Calculated properties

Q: What does vdW-DF-cx give for yttrium rhenium gallium carbide (YRe2Ga2C) (P4/mmm)?
A: The cell volume (Z = 1) is 94.25 Å³.

Task: estimate the r2SCAN result for Hg2SSe (P-4m2).
Answer: cell volume V 222.1 Å³, number of formula units Z 2 and volume per atom 27.76 Å³